First-principles data

Calculations on RhRuMnGe (space group F-43m) with PBEsol yield a volume of the conventional unit cell (16 atoms) of 211.7 Å³ and a volume per atom of 13.23 Å³.
Calculations on Ta5MoC6 (space group Cmmm) with PBE yield a cell volume V (Z = 2) of 265.9 Å³.
With PET-OMat-S (machine-learned potential), we obtain for NiAs-type aluminum arsenide (space group P6_3/mmc) a volume of the conventional unit cell of 74.85 Å³ and a number of formula units Z of 2.
Calculations on Cu2LiCsBr4 (space group I222) with r2SCAN yield a unit cell volume of 516.5 Å³, a number of formula units Z of 2 and a volume per atom of 32.28 Å³.
Calculations on zinc-blende InSb (space group F-43m) with PBEsol yield a volume of the conventional unit cell (Z = 4) of 277.2 Å³.
With GFN1-xTB (tight binding), we obtain for In3Al2P5 (space group Imm2) a unit-cell volume of 482.8 Å³ and a number of atoms in the cell of 20.
Calculations on Rh5Y (space group F-43m) with PBE yield a volume of the conventional unit cell of 395.8 Å³ and a number of formula units Z of 4.
With LAK, we obtain for AlGaN2 (space group P-6m2) a volume of the unit cell of 42.62 Å³ and a number of formula units Z of 1.
With r2SCAN, we obtain for Mo2CGe (space group P-6m2) a unit cell volume (Z = 1) of 51.69 Å³.
Calculations on K8CmO6 (space group R-3) with r2SCAN yield a volume of the conventional unit cell (hexagonal axes) of 840.6 Å³ and a number of atoms in the cell of 45.
With r2SCAN+U, we obtain for MnV2(PO4)3 (space group C2/c) a unit-cell volume of 876.2 Å³ and a number of atoms in the cell of 72.
With r2SCAN, we obtain for Cd2Hg2S3Se (space group P3m1) a cell volume V of 213.3 Å³ and a number of atoms in the cell of 8.